DFT results

At the rev-vdW-DF2 level, CsSnF3 [Cmcm] shows a cell volume V (20 atoms) of 475.8 Å³.

According to HSE06, rhombohedral Ga2LiO8V3 [R-3m, No. 166] has a cell volume V (hexagonal axes) of 423.8 Å³, a number of formula units Z of 3 and a volume per atom of 10.09 Å³.

At the PBE level, rhombohedral C3Si5 [R3m, No. 160] shows a cell volume V (hexagonal axes, 24 atoms) of 298.9 Å³ and a volume per atom of 12.45 Å³.

At the HSE06 level, tetragonal InMn [P4/mmm, No. 123] shows a cell volume V (2 atoms) of 40.49 Å³.

At the r2SCAN+SOC level, orthorhombic PdSeTe [Pmn21, No. 31] shows a cell volume V of 140.0 Å³ and a number of formula units Z of 2.

At the PET-OMAD-S (machine-learned potential) level, tetragonal FeNb2RuSb2 [P-4m2, No. 115] shows a cell volume V (Z = 1) of 108.6 Å³.

According to r2SCAN, ScZrN2 [R-3m] has a cell volume V (hexagonal axes, 12 atoms) of 140.5 Å³ and a volume per atom of 11.71 Å³.

According to SevenNet-l3i5 (machine-learned potential), orthorhombic Ag3La4Ru [Pmm2, No. 25] has a cell volume V (8 atoms) of 222.7 Å³.